DFT results

N_{Se} in dialuminum triselenide [Cc] (site 4a at 0.16 0.08 0.38) was studied in r²SCAN+rVV10 with HSE06 band edges (remark: further charges may be stable), where its ε(0/-) − Ev equals 0.63 eV and its Ec − ε(0/-) equals 2.34 eV.
Within r²SCAN with HSE06 band edges, C on P's site in Na3BP2 [P21/c] (site 4e at 0.45 0.06 0.73) (remark: further charges may be stable) is found to have an ε(0/-) − Ev of 1.14 eV and an Ec − ε(0/-) of 1.47 eV.
Mo on In's site next to Sn on In's site in bixbyite In2O3 [Ia-3] was studied in PBE0, where its ε(4+/3+) − Ev equals 1.64 eV and its ε(3+/2+) − Ev equals 2.41 eV.
Within PBE0, C on Al's site next to interstitial O in α-Al2O3 [R-3c] (remark: the host may rearrange around C_Al–O_i(+3)) is found to have an ε(3+/2+) − Ev of 0.88 eV.
F_{i}-Si_{Ga} in wurtzite gallium mononitride was studied in HSE06 (remark: Si_Ga–F_i(+2) can rearrange into a lower defect), where its ε(2+/0) − Ev equals 0.27 eV and its Ec − ε(2+/0) equals 2.92 eV.
Within r²SCAN with HSE06 band edges, V_{B} in barium zirconium borate [R-3] is found to have an ε(-/3-) − Ev of 2.58 eV and an Ec − ε(-/3-) of 3.47 eV.
Within r²SCAN+rVV10 with HSE06 band edges, interstitial H in CuAlSnSe4 [I-4] (remark: further charges may be stable) is found to have an ε(+/-) − Ev of 1.19 eV and an Ec − ε(+/-) of 0.40 eV.
V_{Te} in Cd2 Hg2 Mg1 Te5 [I-4m2] (site 2c at 0 0.5 0.25) was studied in HSE06, where its ε(2+/0) − Ev equals 0.76 eV and its Ec − ε(2+/0) equals 0.28 eV.
Within PBE0, V_{O}-W_{Hf} in baddeleyite-type hafnium(IV) oxide (remark: some electrons of W_Hf–v_O(-3) may be the host's own) is found to have an ε(2-/3-) − Ev of 5.38 eV.
Within r²SCAN with HSE06 band edges, Al_{Zn} in Mg3 O4 Zn1 [P-43m] (remark: further charges may be stable) is found to have an ε(+/0) − Ev of 4.33 eV and an Ec − ε(+/0) of 0.12 eV.
H_{i}-C_{O} in monoclinic zirconium(IV) oxide was studied in HSE06, where its ε(3+/+) − Ev equals 2.71 eV, its Ec − ε(3+/+) equals 2.50 eV, its ε(+/-) − Ev equals 2.91 eV, its Ec − ε(+/-) equals 2.29 eV, its ε(-/3-) − Ev equals 4.94 eV and its Ec − ε(-/3-) equals 0.26 eV.
C_{Sb} in La1 Sb1 Sr1 Te1 [R3m] was studied in HSE06 (remark: further charges may be stable), where its ε(0/-) − Ev equals 0.15 eV and its Ec − ε(0/-) equals 0.76 eV.
Within r²SCAN with HSE06 band edges, As_{Cd} in chalcopyrite cadmium silicon diarsenide is found to have an ε(+/0) − Ev of 0.87 eV, an Ec − ε(+/0) of 0.56 eV, an ε(0/-) − Ev of 1.19 eV and an Ec − ε(0/-) of 0.24 eV.
V_{O} in C2A [Fmmm] (site 8f at 0.25 0.25 0.25) was studied in r²SCAN with HSE06 band edges (remark: further charges may be stable), where its ε(2+/+) − Ev equals 2.94 eV, its Ec − ε(2+/+) equals 2.22 eV, its ε(+/0) − Ev equals 3.77 eV and its Ec − ε(+/0) equals 1.39 eV.
Within HSE06, N_{Se} in lanthanum fluoroselenide [P63/mmc] is found to have an ε(3+/+) − Ev of 0.62 eV, an Ec − ε(3+/+) of 2.01 eV, an ε(+/-) − Ev of 1.42 eV and an Ec − ε(+/-) of 1.21 eV.
N_{Se} in Ge1 La1 Se4 Tl1 [Pbca] (site 8c at 0.09 0.66 0.7) was studied in r²SCAN+rVV10 with HSE06 band edges, where its ε(+/0) − Ev equals 0.15 eV, its Ec − ε(+/0) equals 1.84 eV, its ε(0/-) − Ev equals 0.23 eV and its Ec − ε(0/-) equals 1.76 eV.
Within r²SCAN with HSE06 band edges, V_{Ca} in perovskite calcium zirconium sulfide (remark: further charges may be stable) is found to have an ε(4+/2+) − Ev of 0.20 eV and an Ec − ε(4+/2+) of 1.82 eV.
H_{i} in Ca5 O6 Sr1 [C2/m] was studied in DD-RSH-CAM, where its ε(+/-) − Ev equals 4.83 eV and its Ec − ε(+/-) equals 2.08 eV.
Within HSE06, Li_{Sr} in In1 O6 Sr2 Ta1 [P21/c] is found to have an ε(+/-) − Ev of 0.94 eV and an Ec − ε(+/-) of 4.91 eV.
Within HSE06, Se_{Zn} in Se4 Sn1 Zn2 [I-4] (site 2c at 0 0.5 0.25) is found to have an ε(-/2-) − Ev of 1.61 eV and an Ec − ε(-/2-) of 0.16 eV.
Within r²SCAN+rVV10 with HSE06 band edges, Mn_{i} in zinc-blende indium monophosphide [F-43m] (remark: further charges may be stable) is found to have an ε(2+/+) − Ev of 1.36 eV and an Ec − ε(2+/+) of 0.06 eV.
Within PBE0, H_{i}-V_{N} in boron nitride [F-43m] (remark: v_N–H_i can rearrange into a lower defect) is found to have an ε(+/0) − Ev of 3.77 eV.
Ag_{i} in Ag6 Mo10 O33 [P-1] was studied in HSE06 (remark: further charges may be stable), where its ε(+/0) − Ev equals 2.58 eV and its Ec − ε(+/0) equals 0.54 eV.
Within HSE06, Sb_{Mg} in wurtzite-derived Mg2SbN3 (remark: further charges may be stable) is found to have an ε(3+/2+) − Ev of 1.49 eV, an Ec − ε(3+/2+) of 1.21 eV, an ε(2+/+) − Ev of 1.53 eV, an Ec − ε(2+/+) of 1.17 eV, an ε(+/0) − Ev of 2.66 eV and an Ec − ε(+/0) of 0.04 eV.
Al_{Mg} in Cu2 Mg1 S4 Ti1 [I-42m] was studied in HSE06 (remark: further charges may be stable), where its ε(+/0) − Ev equals 1.26 eV and its Ec − ε(+/0) equals 0.69 eV.
As_{Sc} in zircon-type scandium orthoarsenate [I41/amd] was studied in HSE06 (remark: further charges may be stable), where its ε(2+/0) − Ev equals 1.37 eV and its Ec − ε(2+/0) equals 4.63 eV.
Within DD-RSH-CAM, V_{Ag} in Ag1 In1 S5 Zn3 [P1] (site 1a at 0 0 0) (remark: further charges may be stable) is found to have an ε(+/0) − Ev of 0.26 eV, an Ec − ε(+/0) of 2.76 eV, an ε(0/-) − Ev of 0.27 eV and an Ec − ε(0/-) of 2.76 eV.
Within r²SCAN+rVV10 with HSE06 band edges, As_{i} in CaAl2Si2-type BaCd2As2 [P-3m1] (remark: further charges may be stable) is found to have an ε(3+/2+) − Ev of 0.04 eV, an Ec − ε(3+/2+) of 0.94 eV, an ε(2+/+) − Ev of 0.06 eV, an Ec − ε(2+/+) of 0.92 eV, an ε(+/0) − Ev of 0.55 eV and an Ec − ε(+/0) of 0.44 eV.
H_{i} in Al5 Bi3 O12 [Ia-3d] was studied in r²SCAN with HSE06 band edges, where its ε(+/-) − Ev equals 2.88 eV and its Ec − ε(+/-) equals 1.49 eV.
Within HSE06, Si vacancy in chalcopyrite ZnSiAs2 [I-42d] (remark: further charges may be stable) is found to have an ε(2+/+) − Ev of 0.20 eV, an Ec − ε(2+/+) of 1.57 eV, an ε(+/0) − Ev of 0.43 eV, an Ec − ε(+/0) of 1.34 eV, an ε(0/3-) − Ev of 1.25 eV and an Ec − ε(0/3-) of 0.51 eV.
Within r²SCAN+rVV10 with HSE06 band edges, V_{Te} in Cd2 Hg1 Se1 Te2 [Cmc21] (remark: further charges may be stable) is found to have an ε(2+/0) − Ev of 0.44 eV and an Ec − ε(2+/0) of 0.57 eV.
Within r²SCAN+rVV10 with HSE06 band edges, S vacancy in AsS2 [P21] (site 2a at 0.4 0.82 0.25) (remark: further charges may be stable; From another starting structure this defect rearranged the whole cell, so a lower form exists, its energies are upper limits, and its levels may be wrong) is found to have an ε(0/2-) − Ev of 2.04 eV and an Ec − ε(0/2-) of 0.02 eV.